RPA@PBEsol gives Au2CoSn (P4/mmm) (remark: doubtful: it includes the strain energy of another functional's geometry) a ΔH_f of 0.13 eV per atom.
r²SCAN+D3(BJ)-ATM predicts that LaPdGeO (No. 129) has a ΔH_f of -1.63 eV per atom.
r2SCAN gives CsBi(SO4)2 (R-3) a ΔH_f of -1.66 eV per atom.
MACE-MPA-0 (machine-learned potential) gives Pt4Cu5Al3 (P3m1) a ΔH_f of -0.48 eV per atom.
MACE-MPA-0 (machine-learned potential) predicts that intermetallic SrLaZn3In (No. 156) has a ΔH_f of -0.37 eV per atom.
PET-OMat-S (machine-learned potential) gives PdCoNiAuIn6 (Pm) a ΔH_f of -0.17 eV per atom.
HSE06 predicts that lead zinc oxide (PbZn7O8) (No. 156) (remark: doubtful: it includes the strain energy of another functional's geometry) has a ΔH_f of -1.42 eV per atom.
r2SCAN predicts that intermetallic Ca5Sn3 (No. 140) has a ΔH_f of -0.72 eV per atom.
r²SCAN+rVV10 gives La4GeS3 (No. 139) a ΔH_f of -2.14 eV per atom.
r²SCAN+rVV10 predicts that RbNa5As2 (P3m1) has a ΔH_f of -0.50 eV per atom.
r²SCAN0 gives Heusler Pd2HfAl a ΔH_f of -0.98 eV per atom.
r2SCAN gives Zr5NbC3 (C2/m) a ΔH_f of -0.64 eV per atom.
PET-OMat-S (machine-learned potential) predicts that intermetallic CuCoPtPd (No. 47) has a ΔH_f of -0.01 eV per atom.
r2SCAN predicts that intermetallic Ca4RhZn3 (No. 25) has a ΔH_f of -0.33 eV per atom.
MACE-MPA-0 (machine-learned potential) predicts that intermetallic Ti6CuSn2 (No. 189) has a ΔH_f of -0.20 eV per atom.
WC gives SrAl2Ge2O8 (P-3) (remark: doubtful: it includes the strain energy of another functional's geometry) a ΔH_f of -2.45 eV per atom.
r2SCAN predicts that CdSnSTe (No. 119) has a ΔH_f of -0.38 eV per atom.
r2SCAN predicts that Hf2TiC3 (P-3m1) has a ΔH_f of -1.01 eV per atom.
r2SCAN predicts that Li3NiS8 (R-3) has a ΔH_f of -0.55 eV per atom.
r²SCAN+U predicts that Mn7Si3O14 (No. 4) has a ΔH_f of -2.42 eV per atom.
PBE0 gives Cs3RbPb5Po(CO3)4F4 (No. 160) a ΔH_f of -1.71 eV per atom.
r2SCAN gives intermetallic Y6AgIn2 (No. 136) a ΔH_f of -0.34 eV per atom.
r2SCAN gives scandium niobium selenide (ScNbSe2) (No. 194) a ΔH_f of -1.20 eV per atom.
r²SCAN+rVV10 predicts that cesium cerium gold selenide (Cs2CeAu2Se4) (No. 12) has a ΔH_f of -1.17 eV per atom.
HSE06 gives V2MoRu (Fm-3m) a ΔH_f of -0.39 eV per atom.
r2SCAN predicts that Cr7Ge (P4/mmm) has a ΔH_f of 0.07 eV per atom.
r2SCAN predicts that intermetallic BaRhSn5 (No. 123) has a ΔH_f of -0.36 eV per atom.
PBEsol gives InBSb2 (No. 21) a ΔH_f of 0.51 eV per atom.
PBEsol predicts that In3P2As (No. 156) has a ΔH_f of -0.20 eV per atom.
r2SCAN gives intermetallic MgAu7 (No. 225) a ΔH_f of -0.18 eV per atom.
In experiments on TaB2 (P6/mmm), the formation enthalpy is -209.3 kJ/mol (298 K). AM05 gives AlB2-type TaB2 (P6/mmm) a ΔH_f of -0.74 eV per atom.
r2SCAN predicts that intermetallic YRhZn (No. 63) has a ΔH_f of -0.74 eV per atom.